First-principles data

[DFT (PBEsol)] InGaBP3 (space group P3m1): unit cell volume = 112.6 Å³, number of atoms in the cell = 6
[SevenNet-l3i5 (machine-learned potential)] rhombohedral CuScGaO₄ (space group R3m): unit cell volume (hexagonal axes) = 243.8 Å³, number of atoms in the cell = 21
[HSE06 hybrid DFT] orthorhombic HfNb₂Mo (space group Cmmm): unit cell volume = 146.3 Å³, number of formula units Z = 2, volume per atom = 18.28 Å³
[r2SCAN meta-GGA] monoclinic Sr₂Cr₃NiAs₄ (space group C2/m): unit cell volume (Z = 4) = 808.0 Å³
[r2SCAN meta-GGA] MnMoO4 (space group Cmcm): unit cell volume = 331.7 Å³, number of atoms in the cell = 24
[r2SCAN meta-GGA] SrCaSn (space group F-43m): unit cell volume = 472.4 Å³, number of formula units Z = 4, volume per atom = 39.37 Å³
[DFT (PBEsol)] Tl (space group P63/mmc) (remark: doubtful): unit cell volume (2 atoms) = 57.29 Å³
[r2SCAN meta-GGA] cubic Eu₄Os₆O₁₉ (space group I23): unit cell volume (58 atoms) = 740.7 Å³, volume per atom = 12.77 Å³
[r2SCAN meta-GGA] monoclinic OsAsS (space group P2₁): unit cell volume = 201.2 Å³, number of formula units Z = 4
[r2SCAN meta-GGA] hexagonal HfZrP (space group P6₃mc): unit cell volume (Z = 2) = 124.2 Å³, volume per atom = 20.70 Å³
[optB88-vdW] monoclinic GePb₃ (space group P2/m): unit cell volume (Z = 2) = 235.3 Å³
[PBE+U] Mn2TeSe2O8 (space group C2/c): unit cell volume (52 atoms) = 876.7 Å³
[Tersoff (force field)] tetragonal SiGe₅ (space group I4̄m2): unit cell volume (Z = 2) = 265.9 Å³
[r2SCAN meta-GGA] rhombohedral Li₂RhSi₂ (space group R3̄m): unit cell volume (hexagonal axes) = 186.0 Å³, number of atoms in the cell = 15
[DFT (PBE)] cubic double perovskite Ba₂CaMoO₆: unit cell volume (Z = 4) = 603.2 Å³
[PET-OMat-S (machine-learned potential)] ScLuAl2O6 (space group P-3m1): unit cell volume = 110.2 Å³, number of formula units Z = 1
[r2SCAN meta-GGA] orthorhombic AuGe (space group Cmcm): unit cell volume (Z = 4) = 167.3 Å³
[r2SCAN meta-GGA] rhombohedral Sc₄RhAgGa₂ (space group R3̄m): unit cell volume (hexagonal axes, 24 atoms) = 444.2 Å³
[HSE06 hybrid DFT] tetragonal MnCo₂PtNi₄ (space group P4/mmm) (remark: doubtful): unit cell volume = 98.07 Å³, number of formula units Z = 1
[r2SCAN meta-GGA] monoclinic CsRb₅BaBi₄Zr₄O₁₈ (space group P2/m): unit cell volume = 613.5 Å³, number of formula units Z = 1, volume per atom = 18.59 Å³
[rigid-ion Morse (force field)] SrFe2ZrO6 (space group P4/mmm): unit cell volume (Z = 1) = 112.1 Å³, volume per atom = 11.21 Å³
[MACE-MPA-0 (machine-learned potential)] monoclinic Ag₃Cd₂BiO₆ (space group C2/m): unit cell volume (Z = 2) = 399.6 Å³
[DFT (PBEsol)] BaSc2FeO6 (space group R-3): unit cell volume (hexagonal axes) = 390.3 Å³, number of atoms in the cell = 30
[HSE06+D3] tetragonal carbon ditelluride (space group P4₂/mnm): unit cell volume = 242.1 Å³, number of atoms in the cell = 6